According to r2SCAN with HSE06's shift, a-Ge26Si14Te60 (at.%) (remark: a learned potential made the glass) has a refractive index (1550 nm) of 3.853.
At the r2SCAN level, cubic CuGa5O8 (copper gallium oxide) (F-43m) (T = 300 K) shows a phonon thermal conductivity (κ_ph) of 3.6 W/(m K), a lattice contribution to thermal conductivity in the isotopically pure limit of 3.6 W/(m K), a lattice thermal conductivity at a grain size of 100 nm of 2.8 W/(m K), a lattice thermal diffusivity of 1.2 mm²/s, an isochoric volumetric heat capacity of 3.08 MJ/(m³ K) and a heat-capacity-weighted anharmonic phonon linewidth as a percentage of frequency of 2.7.